Calculated properties

Task: estimate the DFT (PBE) result for tetragonal ordered Si0.5Ge0.5 (I-4m2).
Answer: cell volume V 68.97 Å³, number of atoms in the cell 4 and volume per atom 17.24 Å³

Task: estimate the r2SCAN+rVV10 result for monoclinic CoC2N2S2 (C2/m).
Answer: cell volume V (Z = 2) 225.7 Å³ and volume per atom 16.12 Å³

Task: estimate the DFT (LDA) result for trigonal ZnGeN2 (zinc germanium nitride) (P3m1).
Answer: cell volume V (Z = 1) 44.67 Å³ and volume per atom 11.17 Å³

Q: What does DFT (r2SCAN) give for hexagonal ZrCuP (P-6m2)?
A: The cell volume V (Z = 1) is 45.51 Å³.

Q: What does MACE-MPA-0 (machine-learned potential) give for ZrPd2RuSi4 (Pm)?
A: The cell volume V is 124.1 Å³, the number of atoms in the cell is 8 and the volume per atom is 15.51 Å³.

Q: What does RPBE give for B33 ZrNi (Cmcm)?
A: The cell volume V is 137.5 Å³, the number of formula units Z is 4 and the volume per atom is 17.19 Å³.

Task: estimate the DFT (r2SCAN) result for delta-WN (P-6m2).
Answer: cell volume V 20.50 Å³ and number of atoms in the cell 2

Task: estimate the DFT (PBE) result for zinc-blende indium(III) phosphide.
Answer: cell volume V (Z = 4) 210.3 Å³

Task: estimate the DFT (r2SCAN) result for triclinic ordered Hf0.75Zr0.25O2 (P1).
Answer: cell volume V 134.3 Å³ and number of atoms in the cell 12

Q: What does rev-vdW-DF2 give for rhombohedral AgGaSSe (R3m)?
A: The cell volume V (hexagonal axes, Z = 6) is 496.7 Å³ and the volume per atom is 20.70 Å³.

Q: What does DFT (r2SCAN) give for tetragonal BaAuSi3 (I4mm)?
A: The cell volume V (10 atoms) is 206.2 Å³ and the volume per atom is 20.62 Å³.

Task: estimate the DFT (r2SCAN) result for HgAuSeF (Pmma).
Answer: cell volume V (Z = 2) 170.0 Å³

Q: What does r2SCAN+U give for trigonal KAgFe2O4 (P-3m1)?
A: The cell volume V (Z = 1) is 100.2 Å³.

Task: estimate the r2SCAN+rVV10 result for monoclinic CaI2·2H2O (C2/m).
Answer: cell volume V (Z = 2) 353.0 Å³

Task: estimate the optB88-vdW result for tetragonal BaPtZn2Si (I4mm).
Answer: cell volume V 211.3 Å³ and number of atoms in the cell 10

Q: What does vdW-DF-cx give for chalcopyrite AGS?
A: The cell volume V (Z = 4) is 340.0 Å³.

Q: What does DFT (r2SCAN) give for hexagonal LiBaAs (P6_3/mmc)?
A: The cell volume V (Z = 2) is 164.1 Å³.

Q: What does DFT (r2SCAN) give for trigonal MgHgAl (P-3m1)?
A: The cell volume V is 122.5 Å³ and the number of atoms in the cell is 6.

Task: estimate the DFT (PBEsol) result for In2AlPSb2 (I-4m2).
Answer: cell volume V (12 atoms) 353.5 Å³

Task: estimate the hybrid DFT (HSE06) result for Al2PSb (I-42d).
Answer: cell volume V 391.2 Å³ and number of atoms in the cell 16

Q: What does Stillinger-Weber (force field) give for trigonal Hg2Zn2SeSTe2 (P3m1)?
A: The cell volume V is 219.1 Å³ and the number of formula units Z is 1.

Task: estimate the PET-OMat-S (machine-learned potential) result for HfZr3O8 (P-42m).
Answer: cell volume V 137.7 Å³ and number of formula units Z 1

Q: What does MACE-MPA-0 (machine-learned potential) give for tetragonal TaRu2Cu (I-4m2)?
A: The cell volume V is 114.7 Å³, the number of formula units Z is 2 and the volume per atom is 14.34 Å³.

Task: estimate the PBE+D3(BJ) result for trigonal SnMoS2Se2 (P3m1).
Answer: cell volume V 124.1 Å³ and number of atoms in the cell 6

Task: estimate the DFT (PBEsol) result for cubic Cs2NaAlH6 (Fm-3m).
Answer: cell volume V 608.9 Å³, number of atoms in the cell 40 and volume per atom 15.22 Å³

Task: estimate the DFT (PBEsol) result for trigonal Cs3H2F (P-3m1).
Answer: cell volume V 172.9 Å³, number of formula units Z 1 and volume per atom 28.82 Å³

Task: estimate the DFT (PBEsol) result for KLiZn3O4 (Cm).
Answer: cell volume V (Z = 2) 221.0 Å³ and volume per atom 12.28 Å³

Q: What does HSE12s give for Ti6Al2N (P-3m1)?
A: The cell volume V is 134.1 Å³ and the number of formula units Z is 1.

Task: estimate the DFT (r2SCAN) result for monoclinic Y2AlVO6 (P2_1/c).
Answer: cell volume V 214.6 Å³, number of atoms in the cell 20 and volume per atom 10.73 Å³

Task: estimate the PET-OMAD-S (machine-learned potential) result for Ca2MgIn3Zn4 (C222).
Answer: cell volume V (Z = 2) 432.8 Å³

Task: estimate the DFT (r2SCAN) result for orthorhombic CaPdP2O7 (Imma).
Answer: cell volume V 552.6 Å³ and number of formula units Z 4

Task: estimate the r2SCAN+rVV10 result for triclinic SiSO4 (P1).
Answer: cell volume V 1048 Å³, number of formula units Z 13 and volume per atom 13.44 Å³